Formula, Space group, Method, Result
AlSc3Si2, Immm, r²SCAN, unit cell volume (Z = 2) 225.0 Å³; volume per atom 18.75 Å³
Sn7STe6, R-3m, SevenNet-0 (machine-learned potential), "unit cell volume (hexagonal axes, 42 atoms) 1333 Å³"
Mn2Bi3SbSeS7, Cm, r2SCAN+rVV10, unit cell volume 663.3 Å³; number of atoms in the cell 28; volume per atom 23.69 Å³
CsPO3, Pnma, r2SCAN+rVV10, unit cell volume (20 atoms) 379.8 Å³; volume per atom 18.99 Å³
La2SbTe, P4/mmm, WC, unit cell volume (Z = 1) 132.4 Å³; volume per atom 33.11 Å³
B1 ZrC, -, r²SCAN, unit cell volume 104.6 Å³; number of atoms in the cell 8; volume per atom 13.07 Å³
Zn4NaAs3, P4/mmm, GGA-PBEsol, unit cell volume 162.0 Å³; number of atoms in the cell 8
AlGaB2As4, Amm2, PET-OMat-S (machine-learned potential), unit cell volume 296.8 Å³; number of formula units Z 2